[r2SCAN] Zn6Nb7 (R-3m): reflectance (450 nm) = 58 %, reflectance (550 nm) = 59 %, reflectance (633 nm) = 58 %, reflectance (650 nm) = 59 %
[r²SCAN+rVV10] Y2AuSb4 (P-4m2): reflectance (450 nm) = 47 %, reflectance (550 nm) = 47 %, reflectance (633 nm) = 47 %, reflectance (650 nm) = 48 %
[r²SCAN+U+rVV10] TiF (R-3m): reflectance (450 nm) = 41 %, reflectance (550 nm) = 37 %, reflectance (633 nm) = 41 %, reflectance (650 nm) = 40 %
[r2SCAN] Ba2Ge3Si (Fmmm): reflectance (450 nm) = 41 %, reflectance (550 nm) = 42 %, reflectance (633 nm) = 43 %, reflectance (650 nm) = 44 %